First-principles data

r2SCAN meta-GGA predicts that Sc3NiC4 [Immm] has an elongation of the equilibrium shape of 1.08, a flatness of the equilibrium shape of 1.156, a share of the equilibrium shape on its main form of face of 78 %, a mean surface energy of the equilibrium shape of 1.65 J/m², a formation energy of a 5 nm particle of -0.389 eV per atom and a sphericity of the equilibrium shape of 0.90.

r²SCAN+rVV10 gives Pb8Te [I4/mmm] an elongation of the equilibrium shape of 1.05, a flatness of the equilibrium shape of 1, a mean surface energy of the equilibrium shape of 0.44 J/m², a formation energy of a 5 nm particle of 0.091 eV per atom and a sphericity of the equilibrium shape of 0.98.